DFT-PBE gives TlAgTe (space group P63/mmc) a ρ_calc of 7.76 g/cm³, a decomposition energy ΔEd (compound minus competing phases) of -14 meV atom⁻¹, an E_coh of 2.53 eV per atom and a N(EF) of 0.00 per eV per atom. DFT-r2SCAN predicts that LuZrSb (space group I4/mmm) has a ρ_calc of 8.81 g/cm³, an E_coh of 5.03 eV per atom and a N(EF) of 0.89 per eV per atom. DFT-r2SCAN gives Cd3SeO6 (space group R3) a ρ_calc of 7.10 g/cm³, a decomposition energy ΔEd (compound minus competing phases) of 65 meV atom⁻¹ and an E_coh of 3.31 eV per atom. r2SCAN+rVV10 predicts that BaTaS3 (space group P63/mmc) has a ρ_calc of 5.94 g/cm³, an E_coh of 5.74 eV per atom and a N(EF) of 0.225 per eV per atom. Experimentally, it has a density of 5.8 g/cm³ (hexagonal, BaVS3 type). r2SCAN+rVV10 gives SrSnS2 (space group Pm) a ρ_calc of 4.46 g/cm³, a decomposition energy ΔEd (compound minus competing phases) of 17 meV atom⁻¹ and an E_coh of 4.39 eV per atom. DFT-PBEsol gives W (-3% (001) biaxial strain) a ρ_calc of 20.19 g/cm³, an average nearest-neighbor distance of 2.700 Å, a d_min(W–first shell) of 2.700 Å, a maximum first-shell bond length around tungsten of 2.700 Å and a strain perpendicular to the (001) plane of 2.515 %. As measured, unstrained W (bcc, Im-3m) has a density of 19.25 g/cm³ (293 K, X-ray diffraction). r2SCAN+D4 gives AgScCl4 (space group P2/c) a ρ_calc of 3.40 g/cm³ and a decomposition energy ΔEd (compound minus competing phases) of 13 meV atom⁻¹. DFT-r2SCAN predicts that V2As (space group Pmmn) (no spin) has a ρ_calc of 7.08 g/cm³, an E_coh of 4.59 eV per atom and a N(EF) of 0.945 per eV per atom. In experiments on V2As (phase not stated), the density is 6.39 g/cm³. DFT-r2SCAN gives Mn2Ni3RuGa2 (space group R3m) a ρ_calc of 8.75 g/cm³, a decomposition energy ΔEd (compound minus competing phases) of 18 meV atom⁻¹, an E_coh of 4.41 eV per atom and a N(EF) of 0.41 per eV per atom. DFT-PBE predicts that LaBeAl (space group P-6m2) has a ρ_calc of 4.28 g/cm³, a decomposition energy ΔEd (compound minus competing phases) of 193 meV atom⁻¹, an E_coh of 3.92 eV per atom and a N(EF) of 1.02 per eV per atom. DFT-r2SCAN predicts that ordered Rb0.5Na0.5MgH3 (space group Fm-3m) has a ρ_calc of 2.16 g/cm³, a decomposition energy ΔEd (compound minus competing phases) of 25 meV atom⁻¹ and an E_coh of 2.22 eV per atom. DFT-r2SCAN predicts that Ba2CePtO6 (space group Fm-3m) has a ρ_calc of 7.81 g/cm³, a decomposition energy ΔEd (compound minus competing phases) of -68 meV atom⁻¹ and an E_coh of 5.72 eV per atom. DFT-r2SCAN gives NaMg4TlGa2 (space group I4/mcm) a ρ_calc of 4.32 g/cm³, a decomposition energy ΔEd (compound minus competing phases) of 109 meV atom⁻¹, an E_coh of 2.01 eV per atom and a N(EF) of 0.36 per eV per atom. DFT-PBEsol predicts that Ca6As2PI3 (space group C2/m) has a ρ_calc of 3.765 g/cm³, an average nearest-neighbor distance of 2.966 Å, an a of 7.457 Å, a cell length b of 12.92 Å, a c lattice constant of 7.754 Å and a β (conventional cell) of 108.7 °. r2SCAN+rVV10 predicts that RbAuBr2 (space group Pnma) has a ρ_calc of 5.57 g/cm³, a decomposition energy ΔEd (compound minus competing phases) of 57 meV atom⁻¹ and an E_coh of 2.94 eV per atom. DFT-PBE predicts that FeSb2O6 (space group P42/mnm) has a ρ_calc of 6.08 g/cm³, a decomposition energy ΔEd (compound minus competing phases) of 4 meV atom⁻¹, an E_coh of 4.51 eV per atom and a N(EF) of 0.21 per eV per atom.